DFT results

Calculations on C at an interstitial site in amorphous Al₅₀N₅₀ with HSE (remark: this method failed its lab check in oxides; a learned potential made the glass) yield a σ[ε(+2/+1)] over sites, level referenced to the VBM of 0.39 eV, a σ[ε(+1/0)] over sites, level referenced to the VBM of 0.40 eV, a σ[ε(0/-1)] over sites, level referenced to the VBM of 0.19 eV, a σ[ε(-1/-2)] over sites, level referenced to the VBM of 0.34 eV, a σ[ε(+2/0)] over sites, level referenced to the VBM of 0.20 eV and a σ[ε(0/-2)] over sites, level referenced to the VBM of 0.23 eV.